CoTl8O (space group P4/nmm) was studied in r2SCAN meta-GGA, where its unit-cell volume (Z = 2) equals 536.2 Å³. manganese diboride (space group Pmmn) was studied in r2SCAN meta-GGA, where its unit cell volume (6 atoms) equals 46.86 Å³.